[r²SCAN] RbUSbO6 (P4_1): cell volume (Z = 4) = 622.8 Å³
[r²SCAN] MnFe3Al4 (P4/mmm): volume of the conventional unit cell (Z = 1) = 104.6 Å³
[r²SCAN+rVV10] Mn2FeCl7 (P1): unit-cell volume = 429.4 Å³, number of atoms in the cell = 20
[r²SCAN] In2Ge (Fm-3m): unit-cell volume = 318.5 Å³, number of atoms in the cell = 12